DFT results

When K<sub>2</sub>ZnGeO<sub>4</sub> (I-4, tetragonal) is calculated with r²SCANh, the conventional cell volume (16 atoms) is 240.8 Å³ and the volume per atom is 15.05 Å³.